DFT results

ScHfFeGe2 (C2/m) by GAM => volume 16.5 Å³ per atom
AgIO4 (I4_1/a) by r²SCAN shifted to the HSE06 gap => refractive index at long wavelengths 2.18, electronic permittivity 4.75, refractive index at 589 nm 2.43, birefringence at long wavelengths 0.043, birefringence at 589 nm 0.076, onset of direct absorption at 1 per μm 2.13 eV
Cs2LiRhF6 (P-3m1), +1% [11-20] uniaxial strain by DFT-HSE06 (remark: doubtful) => mean electron effective mass 5.78 electron masses
NaAgSrBr4 (Imma) by r²SCAN+SOC => valence spin splitting 0.00 meV, valence spin splitting coefficient α 0.00 eV Å, conduction spin splitting 0.00 meV, conduction spin splitting coefficient α 0.00 eV Å
Ag2GaBSe4 (I-4), Ga vacancy by r²SCAN with HSE06 band edges => unpaired electrons (charge +2) 1, unpaired electrons (charge +1) 0.00, unpaired electrons (charge 0) 1, unpaired electrons (charge -1) 0.00, unpaired electrons (charge -3) 0.00
Ba4Ti11O26 (P1) by DFT-r2SCAN => elastic constant (C11) 261 GPa, elastic constant (C12) 98.5 GPa, elastic constant (C13) 80.5 GPa, elastic constant (C22) 153 GPa, elastic constant (C23) 66.9 GPa, elastic constant (C33) 203 GPa
half-Heusler HfCoBi (F-43m), at 300 K by DFT-r2SCAN => median free path (heat carriers) 53 nm, median speed (heat carriers) 2.3 km/s, median lifetime (heat carriers) 20 ps
Pb2B2O5 (P1), B monovacancy (V_B), 1a site (0.49, 0.86, 0.39), most favorable growth conditions for the defect by r²SCAN with HSE06 band edges (remark: further charges may be stable) => formation energy with Fermi level at valence band top (charge +2) 1.37 eV, formation energy with Fermi level at valence band top (charge +1) 1.94 eV, formation energy with Fermi level at valence band top (charge 0) 3.65 eV, formation energy with Fermi level at valence band top (charge -1) 4.86 eV, formation energy with Fermi level at valence band top (charge -3) 8.08 eV
Ag2GaBiGeO6 (C2) by HSE06+BSE => binding energy of the lowest direct exciton 0.442 eV, reflectance at 589 nm 16.07 %, refractive index at 589 nm 2.338
MnPtBr6 (R-3) by TASK => largest spin moment on one atom 4.518 μB
YAG (Y3Al5O12) (Ia-3d), Mg on Y's site, in the growth that favours it most by r²SCAN with HSE06 band edges (remark: further charges may be stable) => formation energy with Fermi level in mid gap 0.79 eV
InAl4As4Sb (R3m) by PET-OMat-S (machine-learned potential) => lowest optical phonon at the zone centre (negative if imaginary) 35.02 cm⁻¹